DFT results

compound	space group	theory	calculated least direct gap [eV]	calculated band gap with spin-orbit coupling [eV]
Rb2 Si1 Te3	P-1	r2SCAN+rVV10	1.46	1.35